Simulation summary

We ran r2SCAN on tetragonal Au5GeSb4 (I4/mmm) and found that its Au 5d electron count per atom (filled states) is 9.6, its occupied Au 5d band center relative to the Fermi level is -4.89 eV, its Ge 4s electron count per atom (filled states) is 1.8, its occupied Ge 4s band center relative to the Fermi level is -8.05 eV, its Ge 4p electron count per atom (filled states) is 2.6 and its occupied Ge 4p band center relative to the Fermi level is -3.34 eV.
We ran r2SCAN on rhombohedral ScW2C3 (R-3m) and found that its formation energy per atom is -0.28 eV per atom.
We ran HSE06+BSE on cubic NaCdIrH6 (F-43m) (at 5 gigapascals) and found that its n_BSE(589 nm) is 2.423.
We ran r2SCAN+U on Fe2GeO5 (P-1) and found that its elastic constant C11 is 262 GPa, its elastic constant C12 is 80.3 GPa, its elastic constant C13 is 98.4 GPa, its elastic constant C22 is 240 GPa, its elastic constant C23 is 93.1 GPa and its elastic constant C33 is 254 GPa.
We ran r2SCAN on tetragonal TiMn4Pt15 (P4/mmm) and found that its mean Bader charge on titanium atoms is 1.70 e, its mean Bader charge on manganese atoms is 1.12 e and its mean Bader charge on platinum atoms is -0.41 e.
We ran r2SCAN with HSE06 band edges on a nitrogen substitutional on oxygen in monoclinic BaO2 (C2/c) and found that its zero-phonon line for hole capture in charge state -1 is 2.86 eV, its reorganisation energy λ for hole capture by a centre of charge -1 is 1.35 eV, its ⟨ħω⟩ (h⁺ capture, initial q = -1) is 75 meV, its lower limit of the Huang-Rhys parameter for hole capture at q = -1 is 17.9, its crossing-point barrier for nonradiative multiphonon hole capture by the center in charge state -1 is 0.42 eV and its E_em (radiative h⁺ capture, initial charge -1) is 1.51 eV.
We ran revPBE+D3 on chalcopyrite CuGaS2 (I-42d) and found that its formation energy per atom is -0.57 eV per atom.
When RuPd2NiSi4 (Pm) (+1% uniaxial strain along [010]) is calculated with sX-LDA, the calculated E_g is 0.00 eV.